First-principles data

Tl₃AgTe₂Se₆ (C2/m) by HSE06 hybrid DFT → calculated electronic band gap 0.10 eV
Na2YBiTe4 (P2/m) by PET-OMAD-S+D3(BJ) (machine-learned potential) → formation enthalpy -0.90 eV/atom
Ce2TaMoN6 (P21/c) by r2SCAN meta-GGA → 400–700 nm absorption cross section per volume of a sphere in water in the small-particle limit 14 μm²/μm³, 700–1350 nm absorption cross section per volume of a sphere in water in the small-particle limit 4.4 μm²/μm³
GeSi7 (R3m) by PBE0 → calculated electronic band gap 1.77 eV